Simulation summary

r2SCAN+rVV10 run on P63/mmc Ho(10-10) on I41/a BaWO4(001) finished: shortest nearest-neighbor distance across the interface = 2.15 angstrom, dipole potential step across the interface = 0.64 eV
SOGGA run on ordered Zr0.75Ti0.25Se2 [Cmmm, No. 65], uniaxially strained by +3% along [010] finished: atomic volume = 25.2 Å3/atom
r2SCAN run on AlO2Rh [R-3m, No. 166] finished: mean atomic spin moment of rhodium including its induced spin density = 0.34 Bohr magnetons
r2SCAN run on PtSSb [P2_13, No. 198] finished: partial DOS of Pt 5d states at EF per eV and Pt atom = 0.51, partial DOS of Sb 5s states at EF per eV and Sb atom = 0.14, partial DOS of Sb 5p states at EF per eV and Sb atom = 0.18, partial DOS of S 3p states at EF per eV and S atom = 0.35
AFQMC on cohesion (with the RPA's size correction) run on LiNaS [P4/nmm, No. 129] finished: cohesive energy from auxiliary-field quantum Monte Carlo = 3.34 eV atom⁻¹, correlation share of E_coh = 31 %
HSE06 run on Mg2NbPd3Sb3 [Cc, No. 9] finished: calculated minimum vertical gap between the valence and conduction bands = 0.73 eV, calculated band-gap energy (incl. SOC) = 0.68 eV, calculated spin-orbit-corrected direct band-gap energy = 0.73 eV
HSE06 run on NiO6RhSr2 [I4/m, No. 87] finished: size of the largest magnetic moment inside any nickel atomic sphere = 1.68 Bohr magnetons, size of the largest magnetic moment inside any rhodium atomic sphere = 1.33 Bohr magnetons, size of the largest magnetic moment inside any oxygen atomic sphere = 0.22 Bohr magnetons
r2SCAN run on Ag6ClInO8 [Fm-3m, No. 225] finished: λ at the reflectance dip = 410 nm, reflectivity at the dip wavelength = 25 %
LDA run on GeSi4Sn [Imm2, No. 44] (remark: doubtful: the gap is so narrow that the bands may be inverted) finished: CBM effective mass = 0.27 m_0
r2SCAN+rVV10 run on Cl8KLiPu2 [P2/m, No. 10] finished: heat of formation = -2.34 eV atom⁻¹
r2SCAN + SOC run on potassium lithium sulphate [P6_3, No. 173] finished: VB spin splitting = 12 meV, spin-orbit-induced spin splitting in the conduction band = 0.00 meV
HSE06 run on TaRuRhGa [I-4m2], (100) surface, 8.2 Å film finished: calculated E_gap = 0.00 eV